formula	space group	theory	remark	result
tetragonal beryllium chloride	I-42d, No. 122	r2SCAN+U	-	magnetic moment per formula unit 0.00 μB
cubic Al3Ir3Si4	Im-3m, No. 229	DFT-PBE	-	net magnetic moment per f.u. 0.00 Bohr magnetons
monoclinic Au5Ti2As2	Pc, No. 7	r2SCAN+rVV10	-	total spin moment 0.00 μB per formula unit
PbCdTeO6	P321	DFT-r2SCAN	-	magnetic moment 0.00 μB per formula unit
monoclinic PaYTl2Se4	P2/m, No. 10	r2SCAN+rVV10	-	total spin moment 0.00 μB/formula unit
tetragonal MnNb2B2	P4/mbm, No. 127	DFT-r2SCAN	-	magnetic moment 0.00 μB per formula unit
orthorhombic Al2PdLa	Cmcm, No. 63	DFT-r2SCAN	-	magnetic moment per formula unit 0.00 μB
tetragonal Ru2TaZr	P4/mmm, No. 123	DFT-r2SCAN	the magnetic order is undecided	magnetic moment per formula unit 0.41 μB
orthorhombic Zn2NiLa2	Cmcm, No. 63	DFT-PBEsol	-	net moment 0.00 μB/formula unit
tetragonal Ni2Cr3	P4/mmm, No. 123	DFT-PBEsol	doubtful; another spin order may be lower	total spin moment per formula unit 5.05 μB
trigonal Au2Mo2CO2	P-3m1, No. 164	DFT-r2SCAN	-	net moment 0.00 μB/formula unit
monoclinic NbI5Br	Cm, No. 8	r2SCAN+rVV10	-	magnetic moment 0.00 μB/formula unit
orthorhombic NiPd2CoFe2Mn2	Fmmm, No. 69	BEEF-vdW	another spin order may be lower	total magnetic moment 15.38 μB/formula unit
hexagonal Ta3In2S6	P-62m, No. 189	DFT-r2SCAN	-	net magnetic moment 0.00 μB/formula unit
hexagonal AgCo	P-6m2, No. 187	DFT-PBEsol	another spin order may be lower	total spin moment per formula unit 1.79 μB
orthorhombic CHPNF5	Pnma, No. 62	HSE06+D3	-	net moment 0.00 μB/formula unit
PrOs2Si2	I4/mmm	DFT-r2SCAN	4f moments left out	net moment per formula unit 0.00 μB
Sr2IrO4	I4/mmm	HISS	-	magnetic moment per formula unit 1.00 μB
tetragonal Co10Cu2MoW3	P4/mmm, No. 123	v2-sregTM	another spin order may be lower	total magnetic moment 4.01 μB/formula unit
tetragonal Co2Fe3	I4/mmm, No. 139	DFT-PBEsol	-	total magnetic moment 11.32 μB/formula unit
monoclinic UPb3O6	C2/c, No. 15	DFT-PBEsol	-	magnetic moment 0.00 μB/formula unit
triclinic RuGa2O5	P-1, No. 2	DFT-r2SCAN	-	net magnetic moment 0.00 μB per formula unit
Yb2Ti2O7	Fd-3m	LAK	-	total spin moment 2.00 μB/formula unit
GdPtPO	P4/nmm	DFT-PBEsol	another spin order may be lower	magnetic moment 6.93 μB per formula unit